Q: What does PET-OMat-S (machine-learned potential) give for RhNb (P2/m, No. 10)?
A: The unit cell volume (6 atoms) is 96.28 Å³.

Task: estimate the rev-vdW-DF2 result for Zr2HfSe3Te2S (Cm, No. 8).
Answer: conventional cell volume (Z = 2) 484.3 Å³

Q: What does DFT (PBEsol) give for EuSiSb2 (P3m1, No. 156)?
A: The cell volume (4 atoms) is 123.8 Å³ and the volume per atom is 30.95 Å³.

Task: estimate the DFT (PBEsol) result for GaSe2 (P1, No. 1) (remark: doubtful: this method may have relaxed the cell to another structure than the given one).
Answer: volume of the conventional unit cell (6 atoms) 143.7 Å³ and volume per atom 23.95 Å³

Q: What does PBE+U give for Ta2Co2Li2O9 (P-3c1, No. 165)?
A: The cell volume (30 atoms) is 299.4 Å³.

Task: estimate the r2SCAN+rVV10 result for RhMgH (P4/mmm, No. 123).
Answer: unit-cell volume 32.73 Å³, number of formula units Z 1 and volume per atom 10.91 Å³

Q: What does DFT (PBE) give for Ni2ZrSi (Fm-3m)?
A: The unit-cell volume is 218.9 Å³ and the number of atoms in the cell is 16.

Q: What does DFT (PBEsol) give for Er2O2S (P-3m1, No. 164)?
A: The unit cell volume (5 atoms) is 78.28 Å³ and the volume per atom is 15.66 Å³.

Q: What does r2SCAN meta-GGA give for LuNbO4 (Pban)?
A: The cell volume (12 atoms) is 140.2 Å³.

Task: estimate the r2SCAN meta-GGA result for Al2PtRh (Cmmm, No. 65).
Answer: conventional cell volume (8 atoms) 110.6 Å³

Task: estimate the r2SCAN meta-GGA result for Y3TaO7 (C2221).
Answer: unit cell volume (Z = 4) 585.2 Å³

Q: What does r2SCAN+rVV10 give for AlIn2N3 (Cmc2_1, No. 36)?
A: The conventional cell volume is 324.0 Å³ and the number of formula units Z is 4.

Task: estimate the r2SCAN meta-GGA result for HfNi7 (P-6m2) (remark: doubtful).
Answer: unit cell volume (Z = 1) 92.83 Å³

Task: estimate the r2SCAN meta-GGA result for NiCeSi (P6_3/mmc, No. 194).
Answer: unit cell volume (6 atoms) 111.4 Å³ and volume per atom 18.57 Å³

Q: What does PET-OMAD-S (machine-learned potential) give for BiCa4SeSI (I-4m2, No. 119)?
A: The cell volume V is 455.9 Å³ and the number of atoms in the cell is 16.

Task: estimate the r2SCAN+rVV10 result for AuKSe5 (Ibam, No. 72).
Answer: volume of the conventional unit cell (56 atoms) 1585 Å³

Q: What does GFN1-xTB (tight binding) give for Cu (Fm-3m, No. 225)?
A: The unit cell volume is 55.92 Å³ and the number of atoms in the cell is 4.

Q: What does MACE-MPA-0 (a learned potential that was trained on PBE), at its own relaxed structure and not DFT's give for C15 Fe2Gd?
A: The cell volume V is 390.2 Å³, the number of formula units Z is 8 and the volume per atom is 16.26 Å³.

Q: What does HSE06 hybrid DFT give for VNiO2 (R-3m, No. 166)?
A: The volume of the conventional unit cell (hexagonal axes, 12 atoms) is 114.8 Å³ and the volume per atom is 9.570 Å³.

Q: What does r2SCAN meta-GGA give for Pd5Ni6W4 (Immm, No. 71)?
A: The cell volume V (Z = 2) is 397.8 Å³.

Q: What does HSE06 hybrid DFT give for Zn2Cd3Se4Te (Cm, No. 8)?
A: The unit-cell volume (20 atoms) is 553.4 Å³.

Q: What does DFT (PBEsol) give for TaTi2NbSi8 (Amm2)?
A: The cell volume V is 341.8 Å³, the number of formula units Z is 2 and the volume per atom is 14.24 Å³.

Task: estimate the DFT (PBEsol) result for Si5C (Imm2).
Answer: cell volume 195.1 Å³, number of atoms in the cell 12 and volume per atom 16.26 Å³

Q: What does GFN1-xTB (tight binding) give for Al4As3Sb (R3m, No. 160)?
A: The cell volume (hexagonal axes, 24 atoms) is 541.4 Å³.

Q: What does r2SCAN meta-GGA give for PtNi2V2 (C2/m, No. 12)?
A: The volume of the unit cell (10 atoms) is 125.8 Å³.

Task: estimate the r2SCAN meta-GGA result for Cu2TaTi (Pmmm, No. 47).
Answer: cell volume V 57.57 Å³ and number of formula units Z 1

Q: What does DFT (PBEsol) give for AuSi4 (Ccce)?
A: The cell volume V (Z = 4) is 319.5 Å³.

Q: What does r2SCAN meta-GGA give for Ti3Mg4O10 (C2, No. 5)?
A: The unit-cell volume (Z = 8) is 1495 Å³.

Task: estimate the r2SCAN meta-GGA result for Ni13Pr3B2 (P6/mmm, No. 191).
Answer: unit cell volume (18 atoms) 236.5 Å³ and volume per atom 13.14 Å³

Q: What does DFT (PBEsol) give for defect stannite In2ZnSe4 (I-42m, No. 121)?
A: The volume of the conventional unit cell (Z = 2) is 372.9 Å³ and the volume per atom is 26.63 Å³.

Q: What does r2SCAN meta-GGA give for HfYSi (P4/nmm, No. 129)?
A: The cell volume V is 134.6 Å³ and the number of atoms in the cell is 6.

Q: What does DFT (PBE) give for SnSiO4 (P2_1, No. 4)?
A: The unit cell volume (12 atoms) is 201.1 Å³.